beta-anhydrous magnesium chloride in #164 (calculated at 600 K) was studied in r2SCAN+rVV10, where its median speed (heat carriers along the worst direction) equals 1.8 km/s and its median lifetime (heat carriers along the worst direction) equals 7.9 ps.